First-principles data

formula; space group; case; method; mean nearest neighbour distances (Cu–S) [Å]; mean nearest neighbour distances (Ag–S) [Å]
Cu0.375Ag0.625AlS2; I-42d; random alloy; r2SCAN meta-GGA; 2.34; 2.54